Task: estimate the r2SCAN+rVV10 result for the cubic Pd3Sn(100)/cubic Pb(100) interface.
Answer: W_sep 2.64 J/m^2, shortest interatomic distance across the interface 2.74 Å and contact potential across the interface 1.06 eV

Task: estimate the r2SCAN+rVV10 result for AlB3O6 (P6_3/mmc, no. 194).
Answer: volume 11.3 A^3/atom

Task: estimate the r²SCAN result for RhPd2In6 (P-3m1).
Answer: reflectance at 450 nm 54 %, reflectance at 550 nm 57 %, reflectance at 633 nm 68 % and reflectance at 650 nm 71 %

Q: What does r2SCAN+rVV10 give for the tetragonal NbP(101)/orthorhombic CaNb2O4(010) interface (remark: this method failed a lab check: work of separation)?
A: The W_sep is 1.64 J/m^2.